r2SCAN gives orthorhombic La-Ni-Zn-Al compound LaNiZn₂Al in Imm2, #44 an average Bader volume of La of 22.1 Å^3, an average Bader volume of Ni of 20.4 Å^3, an average Bader volume of Zn of 18.5 Å^3 and an average Bader volume of Al of 13.0 Å^3.
r2SCAN predicts that tetragonal copper chromium telluride Cu₄CrTe₄ in I-42m, #121 has a density of states at the Fermi level with spin-orbit coupling of 0.43 per eV per atom.
r2SCAN+rVV10 predicts that monoclinic cesium protactinium neptunium sulfide Cs₂PaNpS₄ in P2/m, #10 has an average Bader charge of Cs of 0.75 e, an average Bader charge of Pa of 2.08 e, an average Bader charge of Np of 1.79 e and an average Bader charge of S of -1.34 e.
r2SCAN+rVV10 predicts that monoclinic Ta-Pd-Au-Al compound Ta₂PdAuAl₂ in C2/m, #12 has a volume of 15.7 Å³ per atom.
r2SCAN+rVV10 predicts that monoclinic C₆H₄Cl₂N₂NiO in P2/c, #13 (T = 300 K) has a frequency at which the normalised accumulated lattice thermal conductivity for 100 nm crystallites reaches 50% of 69 cm⁻¹ and a frequency at which the normalised accumulated lattice thermal conductivity for 100 nm crystallites reaches 90% of 182 cm⁻¹.
r2SCAN+rVV10 and r2SCAN predicts that rhombohedral GeAs₂Se₄ in R-3m, #166 has an average electronic dielectric constant of 32.58.
r2SCAN gives tetragonal yttrium copper silicide YCu₂Si₂ in I4/mmm, #139 a real part of the dielectric function at 633 nm of 0.53 and an Im(ε) at 633 nm of 18.
r2SCAN+rVV10 predicts that monoclinic Tl₃YSb₂S₆ in C2/m, #12 has an occupation n_6s per Tl atom of 1.9, a DOS-weighted average of E − E_VBM over occupied Tl 6s states of -4.49 eV, an occupation n_6p per Tl atom of 1.0, an occupation n_4d per Y atom of 1.8, an occupation n_5s per Sb atom of 1.9 and a DOS-weighted average of E − E_VBM over occupied Sb 5s states of -7.81 eV.
r2SCAN+rVV10 predicts that tetragonal indium selenide In₂Se₅ in I4/m, #87 (T = 300 K) has a lattice thermal conductivity along the a axis within a single 100 nm grain of 1.4 W/m·K, a lattice thermal conductivity along the b axis within a single 100 nm grain of 1.4 W/m·K and a κL ∥ c (within one 100 nm grain) of 1.9 W/m·K.
r2SCAN gives rhombohedral ordered Sr₀.₇₅Ca₀.₂₅Rh₂ in R3m, #160 a single-crystal elastic constant C11 of 179 GPa, a single-crystal elastic constant C12 of 97.4 GPa, a single-crystal elastic constant C13 of 92.2 GPa, a single-crystal elastic constant C33 of 179 GPa, a single-crystal elastic constant C44 of 38.9 GPa and a single-crystal elastic constant C14 of -3.3 GPa.
r2SCAN predicts that cubic dysprosium tin carbide Dy₃SnC in Pm-3m, #221 has an average Bader charge of Dy of 1.45 e, an average Bader charge of Sn of -2.12 e and an average Bader charge of C of -2.22 e.
HSE06 gives a v_F center in rhombohedral yttrium oxyfluoride in R-3m, #166 (remark: further charges may be stable) an emission FWHM at 300 K for hole capture in charge state 0 of 0.75 eV.
r2SCAN predicts that monoclinic lanthanum palladium oxide La₄PdO₇(20-1) in C2/m, #12 (terminated by O over La) has a perpendicular relaxation of the outermost oxygen atoms away from the slab's central plane of -0.11 Å.
r2SCAN with HSE06 band edges gives a v_O center in orthorhombic yttrium aluminum oxide Y₃AlO₆ in Cmc2₁, #36 (on the 8b lattice site at 0.16, 0.02, 0.27) a no-phonon line energy for hole trapping by the defect in charge state +1 of 3.36 eV, an average phonon energy for hole capture in charge state +1 of 48 meV and a PL band maximum ħω_max for radiative capture of a VBM hole in charge state +1 of 2.23 eV.
r2SCAN predicts that tetragonal Ti₂NiIrCu₂Al₂ in P-4m2, #115 has an electric field gradient (EFG) Vzz at titanium nuclei of 1.47 ×10²¹ V/m², a (Vxx − Vyy)/Vzz at the Ti site of 0.85, a magnitude of the Ti quadrupole coupling constant of 8.76 MHz, a highest ν_NQR(Ti) of 1.73 MHz, an electric field gradient (EFG) Vzz at nickel nuclei of -0.06 ×10²¹ V/m² and a (Vxx − Vyy)/Vzz at the Ni site of 0.00.
r2SCAN with HSE06 band edges predicts that a Li_Zn center in monoclinic copper zinc gallium selenide CuZnGaSe₃ in Cm, #8 (defect formation energy minimized over growth conditions) has a formation energy (charge 0, Fermi level at VBM) of 0.52 eV and a formation energy (charge -1, Fermi level at VBM) of 0.56 eV.